Calculated properties

Crystal  Space group  Functional  Result
triclinic Rb2PbRhCl8  P-1  r²SCAN+rVV10  mean energy of the filled rhodium 4d states measured from the valence band edge -2.50 eV; per-atom electron population of the occupied Cl(3p) states 5.4; mean energy of the filled chlorine 3p states measured from the valence band edge -2.40 eV
monoclinic BaGaTaO5  C2/c  r²SCAN+D3(BJ)  average ε_∞ 4.007; zero-frequency electronic refractive index (directional average) 2.002
film of InGaAs2 (112) [zincblende (110)] on cubic La2O3 (110)  -  r²SCAN+rVV10  interfacial work of separation 1.20 J/m^2; shortest interatomic distance across the interface 1.91 angstrom; interface dipole potential 2.81 eV
Cu2ZnOsO6  C2/c  r²SCAN+U  average Bader charge of Cu 0.98 e; average Bader charge of Zn 1.40 e; average Bader charge of Os 2.75 e; average Bader charge of O -1.02 e